Ni₃Ag₆In₂ (space group C2/m, No. 12)
functional: r²SCAN
unit cell volume (Z = 2): 349.9 Å³

KPS (space group P21/m)
functional: r²SCAN
unit cell volume (Z = 2): 163.4 Å³

Cd₂Hg₃Te₅ (space group I-4m2, No. 119)
functional: PET-OMat-S (machine-learned potential)
unit cell volume (20 atoms): 735.5 Å³
volume per atom: 36.77 Å³

Zr₂Nb₄TaMoGe₄ (space group I4mm, No. 107)
functional: PET-OMAD-S (machine-learned potential)
unit cell volume: 413.1 Å³
number of atoms in the cell: 24
volume per atom: 17.21 Å³

InGaPAs (space group P3m1, No. 156)
functional: SevenNet-0 (machine-learned potential)
unit cell volume: 99.73 Å³
number of formula units Z: 1

Zn₂SeTe (space group R3m, No. 160)
functional: r²SCAN
unit cell volume (hexagonal axes): 307.5 Å³
number of formula units Z: 3

CaFAt (space group P4/nmm, No. 129)
functional: PET-MAD-S 1.6+D3(BJ) (machine-learned potential)
unit cell volume: 155.5 Å³
number of formula units Z: 2

Ca₂₄Mg₇PtO₃₂ (space group Fmmm, No. 69)
functional: PBE0
unit cell volume: 3277 Å³
number of atoms in the cell: 256

TiCoBeGa (space group F-43m, No. 216)
functional: r²SCAN
unit cell volume: 187.7 Å³
number of atoms in the cell: 16

LiBaTaO₄ (space group I-4, No. 82)
functional: r²SCAN
unit cell volume (Z = 2): 231.8 Å³
volume per atom: 16.56 Å³

Y₄AlGaN₆ (space group C2/m, No. 12)
functional: optB88-vdW
unit cell volume (24 atoms): 316.3 Å³

Ba₂ZrTiO₆ (space group Fm-3m, No. 225)
functional: PET-MAD-S 1.6 (machine-learned potential)
unit cell volume: 549.1 Å³
number of formula units Z: 4

Ba2Cu2Cd2S5 (space group C2/m)
functional: PBEsol
unit cell volume (22 atoms): 486.2 Å³

LuCo₂Ge₂ (space group Fmmm, No. 69)
functional: AM05
unit cell volume (20 atoms): 298.2 Å³
volume per atom: 14.91 Å³

RuCu₂Al (space group F-43m, No. 216)
functional: r2SCAN+rVV10
unit cell volume (Z = 4): 199.1 Å³

TlSr₂Nb₃O₁₀ (space group P4/mmm, No. 123)
functional: r²SCAN
unit cell volume: 234.4 Å³
number of atoms in the cell: 16
volume per atom: 14.65 Å³